Within r²SCAN+rVV10, trigonal Y$_{3}$Sb$_{2}$Te (space group #164) is found to have a distance to the convex hull of 9 meV atom⁻¹, a cohesive energy of the solid of 5.02 eV atom⁻¹, a DOS at the Fermi level of 0.28 per eV per atom, a γ$_{bare}$ of 4.02 mJ/(mol K²), a mass density of 6.00 g/cm3 and a formation energy with SOC of -1.495 eV atom⁻¹.
TcPdO4 (space group P21/c) (+1.5% biaxial strain in the (001) plane) was studied in PBEsol+DMFT, where its Sommerfeld coefficient γ equals 14.880 mJ/(mol K²).
Within r2SCAN, orthorhombic Cu$_{3}$Zn$_{2}$Al$_{8}$ (space group #65) is found to have a distance to the convex hull of 82 meV atom⁻¹, a cohesive energy of the solid of 3.40 eV atom⁻¹, a DOS at the Fermi level of 0.27 per eV per atom, a γ$_{bare}$ of 8.3 mJ/(mol K²) and a mass density of 4.40 g/cm3.
Si$_{0.47}$N$_{0.43}$O$_{0.1}$ glass (ρ = 2.877 g/cm³) was studied in r²SCAN+rVV10 (remark: a learned potential made the glass), where its phonon entropy at 300 K equals 1.36 k_B per atom and its E$_{ZPE}$ equals 103 meV atom⁻¹.
Within r²SCAN+rVV10, rhombohedral tin sesquiselenide (Sn$_{2}$Se$_{3}$) (space group #167) is found to have a distance to the convex hull of 130 meV atom⁻¹, a cohesive energy of the solid of 3.33 eV atom⁻¹, a DOS at the Fermi level of 0.56 per eV per atom, a γ$_{bare}$ of 6.55 mJ/(mol K²), a mass density of 5.76 g/cm3 and a formation energy with SOC of -0.321 eV atom⁻¹.
tetragonal Mn$_{14}$RuCo (space group #123) was studied in PBEsol+DMFT, where its Sommerfeld coefficient γ equals 92.11 mJ/(mol K²).
monoclinic Pt$_{2}$SnGe$_{2}$ (space group #12) was studied in r2SCAN, where its distance to the convex hull equals 59 meV atom⁻¹, its cohesive energy of the solid equals 4.86 eV atom⁻¹, its DOS at the Fermi level equals 0.36 per eV per atom, its γ$_{bare}$ equals 4.25 mJ/(mol K²), its mass density equals 11.45 g/cm3 and its formation energy with SOC equals -0.367 eV atom⁻¹.
orthorhombic Pd$_{4}$CuGa (space group #65) was studied in r2SCAN, where its distance to the convex hull equals 0.0 meV atom⁻¹, its cohesive energy of the solid equals 4.25 eV atom⁻¹, its DOS at the Fermi level equals 0.33 per eV per atom, its γ$_{bare}$ equals 4.62 mJ/(mol K²) and its mass density equals 10.97 g/cm3.
cubic TiPd$_{2}$Zn (space group #225) was studied in r2SCAN, where its distance to the convex hull equals 35 meV atom⁻¹, its cohesive energy of the solid equals 4.19 eV atom⁻¹, its DOS at the Fermi level equals 0.66 per eV per atom, its γ$_{bare}$ equals 6.24 mJ/(mol K²) and its mass density equals 9.20 g/cm3.
orthorhombic K$_{2}$SnO$_{2}$ (space group #19) was studied in r2SCAN, where its phonon entropy S$_{ph}$(50 K) equals 20.5 J/(mol K), its phonon entropy S$_{ph}$(100 K) equals 58.0 J/(mol K), its phonon entropy S$_{ph}$(200 K) equals 117.5 J/(mol K), its phonon entropy S$_{ph}$(298 K) equals 159.5 J/(mol K), its phonon entropy S$_{ph}$(600 K) equals 241.0 J/(mol K) and its phonon entropy S$_{ph}$(1000 K) equals 303.5 J/(mol K).
Ti5Co3 (space group P4/mmm) (at 12 GPa) was studied in PBEsol+DMFT, where its Sommerfeld coefficient γ equals 23.768 mJ/(mol K²).
tetragonal ZrAu$_{2}$Al$_{2}$ (space group #129) was studied in r2SCAN, where its distance to the convex hull equals 53 meV atom⁻¹, its cohesive energy of the solid equals 4.49 eV atom⁻¹, its DOS at the Fermi level equals 0.37 per eV per atom, its γ$_{bare}$ equals 4.35 mJ/(mol K²), its mass density equals 9.87 g/cm3 and its formation energy with SOC equals -0.584 eV atom⁻¹.